First-principles data

compound & space group & method & result \\
\hline
Ag$_2$AuSbTe$_4$ & I$\bar{4}$2m & PBEsol & unit-cell volume (16 atoms) 508.2 Å³ \\
NaAgGaAlO$_4$ & I$\bar{4}$ & LDA & cell volume 198.1 Å³; number of atoms in the cell 16 \\